{"compound": "Pb4HgS3Se2", "space_group": "I4/mmm", "method": "MACE-MPA-0 (machine-learned potential)", "mean atomic volume [Å3/atom]": 28.0}
{"compound": "Na2Ni2(SO4)3", "space_group": "C2/c", "method": "r2SCAN+U", "mean atomic volume [Å3/atom]": 12.3}
{"compound": "BaIrRhP2", "space_group": "I-4m2", "method": "PET-OMat-S (machine-learned potential)", "mean atomic volume [Å3/atom]": 20.2}
{"compound": "TiW2TaSi4", "space_group": "Pmm2", "method": "PET-OMAD-S (machine-learned potential)", "mean atomic volume [Å3/atom]": 14.7}
{"compound": "TaPt6Ag", "space_group": "P4/mmm", "method": "r2SCAN", "mean atomic volume [Å3/atom]": 15.6}
{"compound": "CaY2InO", "space_group": "P4/mmm", "method": "r2SCAN", "mean atomic volume [Å3/atom]": 21.9}
{"compound": "BaPtSi2", "space_group": "R-3m", "method": "r2SCAN", "mean atomic volume [Å3/atom]": 22.4}
{"compound": "ErRh2Ge2", "space_group": "I4/mmm", "method": "r2SCAN", "mean atomic volume [Å3/atom]": 17.1}
{"compound": "WP4O12", "space_group": "C2/c", "method": "r2SCAN+U", "mean atomic volume [Å3/atom]": 13.7}
{"compound": "La8SnBi4Te3", "space_group": "R-3m", "method": "r2SCAN+rVV10", "mean atomic volume [Å3/atom]": 35.3}
{"compound": "BaAg2Bi2O6", "space_group": "C2/m", "method": "r2SCAN", "mean atomic volume [Å3/atom]": 20.2}
{"compound": "Al4B2N2As3P", "space_group": "P1", "system": "at 5 GPa", "method": "r2SCAN", "mean atomic volume [Å3/atom]": 14.3}